{"compound": "MnFe3 intermetallic", "space_group": "Pm-3m", "method": "MEAM (force field)", "unit-cell volume [Å³]": 47.65, "number of formula units Z": 1}
{"compound": "perovskite CrInO3", "method": "r2SCAN+U", "unit cell volume [Å³]": 210.4, "number of atoms in the cell": 20}
{"compound": "potassium fluorozirconate (K2ZrF6)", "space_group": "C2/c", "method": "r2SCAN+rVV10", "cell volume V [Å³]": 505.1, "number of atoms in the cell": 36}
{"compound": "Tl3SiTe3", "space_group": "R-3", "method": "r2SCAN", "unit cell volume (hexagonal axes, Z = 6) [Å³]": 1474}
{"compound": "Hf2CuBTe2", "space_group": "P3m1", "method": "r2SCAN", "cell volume (6 atoms) [Å³]": 122.7, "volume per atom [Å³]": 20.45}
{"compound": "Zr2HfGeO8", "space_group": "I-42m", "method": "HSE06", "unit cell volume [Å³]": 260.5, "number of atoms in the cell": 24}
{"compound": "AlRh2Mn2Ti2Ge", "space_group": "P-4m2", "method": "PBEsol", "unit cell volume (8 atoms) [Å³]": 104.0, "volume per atom [Å³]": 13.00}
{"compound": "sodium lanthanum sulfide (NaLaS2)", "space_group": "R-3m", "method": "r2SCAN+rVV10", "volume of the conventional unit cell (hexagonal axes) [Å³]": 613.4, "number of atoms in the cell": 24}
{"compound": "zirconium titanium vanadium sulfide (Zr2TiVS8)", "space_group": "P-3m1", "method": "r2SCAN+D3(BJ)", "cell volume [Å³]": 245.6, "number of atoms in the cell": 12}
{"compound": "La2Pt intermetallic", "space_group": "C2/m", "method": "r2SCAN", "unit cell volume (12 atoms) [Å³]": 370.0, "volume per atom [Å³]": 30.83}
{"compound": "cesium iron oxide (Cs6Fe4O9)", "space_group": "R-3", "method": "r2SCAN+rVV10", "unit cell volume (hexagonal axes) [Å³]": 1159, "number of atoms in the cell": 57, "volume per atom [Å³]": 20.33}
{"compound": "EuCo3Al2 intermetallic", "space_group": "P6/mmm", "method": "PBE+U", "volume of the unit cell (Z = 3) [Å³]": 280.4, "volume per atom [Å³]": 15.58}
{"compound": "scandium indium nitride (Sc5InN6)", "space_group": "P2/m", "method": "SevenNet-l3i5+D3(BJ) (machine-learned potential)", "volume of the unit cell [Å³]": 137.7, "number of formula units Z": 1}
{"compound": "palladium (Pd)", "space_group": "Cmcm", "method": "PBEsol", "volume of the conventional unit cell (8 atoms) [Å³]": 116.6}
{"compound": "Mo4GaGeC2", "space_group": "P-6m2", "method": "PET-OMat-S (machine-learned potential)", "volume of the unit cell (Z = 1) [Å³]": 107.3}
{"compound": "NaCl-type barium monoxide", "method": "r2SCAN+D3(BJ)", "volume of the unit cell [Å³]": 171.1, "number of atoms in the cell": 8}
{"compound": "Lu2Si2O7", "space_group": "P43212", "method": "SevenNet-0 (machine-learned potential)", "conventional cell volume [Å³]": 520.4, "number of atoms in the cell": 44}
{"compound": "2H-aluminium phosphide", "method": "GFN1-xTB (tight binding)", "volume of the unit cell [Å³]": 86.02, "number of atoms in the cell": 4}
{"compound": "NbW3Se5Te3", "space_group": "Cm", "method": "PBE+D3(BJ)", "unit cell volume [Å³]": 520.1, "number of formula units Z": 2}
{"compound": "Pd6AlCd intermetallic", "space_group": "P4/mmm", "method": "r2SCAN", "unit-cell volume [Å³]": 122.3, "number of formula units Z": 1}
{"compound": "potassium lutetium sulfide (KLuS2)", "space_group": "R-3m", "method": "CHGNet 0.3.0 (machine-learned potential)", "cell volume V (hexagonal axes, Z = 3) [Å³]": 302.7, "volume per atom [Å³]": 25.22}
{"compound": "GaAl4As2N3", "space_group": "C2", "method": "PET-OMAD-S (machine-learned potential)", "conventional cell volume [Å³]": 289.1, "number of formula units Z": 2}
{"compound": "SnNb4C2P", "space_group": "P-6m2", "method": "HSE06", "volume of the conventional unit cell (Z = 1) [Å³]": 116.4}
{"compound": "Cs4As2S5", "space_group": "Cm", "method": "r2SCAN+rVV10", "volume of the conventional unit cell (22 atoms) [Å³]": 816.6}
{"compound": "copper chloride (CuCl4)", "space_group": "P21/c", "method": "r2SCAN+rVV10", "unit cell volume [Å³]": 474.2, "number of atoms in the cell": 20}
{"compound": "titanium aluminum nitride (Ti2AlN)", "space_group": "P63/mmc", "method": "r2SCAN", "unit cell volume [Å³]": 104.5, "number of formula units Z": 2}
{"compound": "scandium indium boride (Sc3InB4)", "space_group": "Pmmm", "method": "MACE-MPA-0 (machine-learned potential)", "remark": "doubtful: it relaxed to a cell whose proportions differ from the given one's by over 8%", "volume of the conventional unit cell [Å³]": 105.8, "number of atoms in the cell": 8}
{"compound": "TaFe3", "space_group": "Fm-3m", "method": "HSE06", "remark": "doubtful", "cell volume V [Å³]": 220.2, "number of formula units Z": 4, "volume per atom [Å³]": 13.76}
{"compound": "Ga3PAsSb", "space_group": "Imm2", "method": "PET-MAD-S 1.6+D3(BJ) (machine-learned potential)", "volume of the conventional unit cell (12 atoms) [Å³]": 281.1}
{"compound": "Sc5Sn3O", "space_group": "P63/mcm", "method": "r2SCAN+rVV10", "unit cell volume [Å³]": 356.8, "number of atoms in the cell": 18}
{"compound": "Ba2PVN4", "space_group": "P4mm", "method": "PBEsol", "volume of the unit cell (Z = 1) [Å³]": 117.7}
{"compound": "Mo5WCo2", "space_group": "P-4m2", "method": "HSE12s", "remark": "doubtful", "conventional cell volume [Å³]": 119.0, "number of formula units Z": 1}